Simulation summary

Q: What does DFT-r2SCAN give for Sn₃S₂Se in P3̄m1?
A: The conventional cell volume is 151.6 Å³ and the number of atoms in the cell is 6.

Task: estimate the DFT-r2SCAN result for Au₁₇Ag₉Nd in Imm2.
Answer: unit cell volume (Z = 2) 968.8 Å³

Task: estimate the DFT-r2SCAN result for AsTe in Fm3̄m.
Answer: unit cell volume 205.2 Å³ and number of atoms in the cell 8

Q: What does PET-OMat-S (machine-learned potential) give for ordered BaRh₂GaAs₀.₅P₀.₅ in Amm2?
A: The unit cell volume is 431.1 Å³ and the number of atoms in the cell is 20.